LaMnCoGe2 [I-4m2] by MS-PBEl => density of states within about 0.4 eV of the Fermi level 0.682 states/eV per atom, spin polarisation near the Fermi level -17.93 %, largest spin moment on one atom 3.577 μB
PdAgO₃ [Cmmm, #65], O-site S (3-fold site), substitution level 1/18 by r²SCAN => density of states within about 0.4 eV of the Fermi level 0.365 states/eV per atom
Pd₆Ge₂Sb [P31m, #157] by r²SCAN => density of states within about 0.4 eV of the Fermi level 0.222 states/eV per atom
Y4GeBiSe2 [P2/m], P substituting for Bi, 1 in 4 by HISS => density of states within about 0.4 eV of the Fermi level 0.219 states/eV per atom
IrC4N2H4Br2 [Cmmm] by HSE06 (remark: doubtful: a missing or small moment may come from starting with too little spin, or none) => density of states within about 0.4 eV of the Fermi level 0.214 states/eV per atom
In3AlAsSb3 [P3m1], Sn substituting for Al, 1 in 4 by HSE06 => density of states within about 0.4 eV of the Fermi level 0.066 states/eV per atom
SnGe₈C [Cm, #8] by HSE06 => density of states within about 0.4 eV of the Fermi level 0.065 states/eV per atom
Ti₃Ru₄Ir₂Al₃ [P3̄m1, #164], fixed Ti₃Ru₄Ni₂Al₃ cell by PBEsol (remark: doubtful: the average over energy may be far from the value at the Fermi level itself, and can even change the other way) => density of states within about 0.4 eV of the Fermi level 0.481 states/eV per atom
Sc₄SiTe₃ [I4/mmm, #139] by HISS => density of states within about 0.4 eV of the Fermi level 0.338 states/eV per atom
Pt₄InP [P4/mmm, #123], neutral P monovacancy, periodic cell with 24 atoms by TM => density of states within about 0.4 eV of the Fermi level 0.433 states/eV per atom
Y₆In₂N [Fm3̄m, #225], In-site Tl, substitution level 1/8 by r²SCAN (remark: doubtful) => density of states within about 0.4 eV of the Fermi level 0.744 states/eV per atom
Ni3Ti-type TiPd₃, Ti-site Pb (site 2 of 2), substitution level 1/12 by HSEsol => density of states within about 0.4 eV of the Fermi level 0.236 states/eV per atom
MgGa₁₂ [Im3̄, #204] by mTASK => density of states within about 0.4 eV of the Fermi level 0.339 states/eV per atom
YTiNi [Pnma, #62] by r²SCAN+rVV10 => density of states within about 0.4 eV of the Fermi level 0.902 states/eV per atom
CuWS₄ [P2/c, #13] by OFR2 => density of states within about 0.4 eV of the Fermi level 0.496 states/eV per atom
Hf₆C₅ [R3̄m, #166], neutral C monovacancy (5-fold site), periodic cell with 33 atoms by HSE06 => density of states within about 0.4 eV of the Fermi level 0.273 states/eV per atom
Ir₄CuAuZn₆ [C2/m, #12], Immm ordering by r²SCAN => density of states within about 0.4 eV of the Fermi level 0.237 states/eV per atom, energy relative to the C2/m order -2.995 meV/atom
Sr3Pt4Ga7 [P-1], neutral Pt vacancy (5-fold site), 28-atom cell by r²SCAN+SOC => density of states within about 0.4 eV of the Fermi level 0.409 states/eV per atom
TiPt₂ [I4₁/amd, #141] by OFR2 => density of states within about 0.4 eV of the Fermi level 0.918 states/eV per atom
MoPdS₄ [P2₁/c, #14], fixed MoPdSe₄ cell by PBEsol => density of states within about 0.4 eV of the Fermi level 0.613 states/eV per atom
SrFe2P4 [I4/mmm], neutral Sr vacancy, 28-atom cell by PBEsol => density of states within about 0.4 eV of the Fermi level 0.564 states/eV per atom
NbVRh₄Sn₂ [Cmmm, #65] by r²SCAN+SOC (remark: not the ground state) => density of states within about 0.4 eV of the Fermi level 0.481 states/eV per atom, largest spin moment on one atom 1.900 μB, largest orbital moment on one atom, in size 0.007 μB
Zr2IrNi3Si4 [P-4m2] by SCAN+rVV10 => density of states within about 0.4 eV of the Fermi level 0.380 states/eV per atom
ScCu₂O₄ [C2/c, #15], Sc-site Zr, substitution level 1/4 by LDA (remark: doubtful: the cells may differ in a second way, such as a distortion that only some of them made, so their differences needn't come from the stated change) => density of states within about 0.4 eV of the Fermi level 0.527 states/eV per atom
BaSr₂NbSn₂O₉ [P3m1, #156] by HSE06 (remark: doubtful: a missing or small moment may come from starting with too little spin, or none) => density of states within about 0.4 eV of the Fermi level 0.148 states/eV per atom
UPt₄B [P6/mmm, #191], +1.5% (112̄0) biaxial strain, out-of-plane dimension fixed by rMS-RPBEl (remark: doubtful: the cells may be in different spin or electronic states, so their differences needn't come from the stated change) => density of states within about 0.4 eV of the Fermi level 0.923 states/eV per atom, spin polarisation near the Fermi level 63.46 %, largest spin moment on one atom 2.236 μB
UCoAl4 [P-62m], +1% uniaxial strain along [0001] by r²SCAN (remark: doubtful) => density of states within about 0.4 eV of the Fermi level 0.609 states/eV per atom, spin polarisation near the Fermi level 29.20 %, largest spin moment on one atom 2.001 μB, energy relative to the unstrained cell 0.826 meV/atom, uniaxial stress, positive in tension 1.683 GPa
Ca₂PdZn₇ [P4̄m2, #115] by mBEEF (remark: doubtful) => density of states within about 0.4 eV of the Fermi level 0.378 states/eV per atom
Y2IrPd3Ga4 [P-4m2], Si substituting for Ga (site 2 of 3), 1 in 12 by r²SCAN => density of states within about 0.4 eV of the Fermi level 0.500 states/eV per atom
CrPt3 [I4/mmm] by r²SCAN => density of states within about 0.4 eV of the Fermi level 0.989 states/eV per atom, largest spin moment on one atom 3.138 μB [experiment: CrPt3 (Pm-3m): ordered moment = 2.22 μB (for Cr, 300 K, ordered alloy)]
TaVFe [Imma] by PBEsol+SOC => density of states within about 0.4 eV of the Fermi level 1.185 states/eV per atom
SnSi₆C [P3m1, #156], neutral antisite C on the Si sublattice (site 2 of 6), periodic cell with 32 atoms by HSE06 (remark: doubtful) => density of states within about 0.4 eV of the Fermi level 0.121 states/eV per atom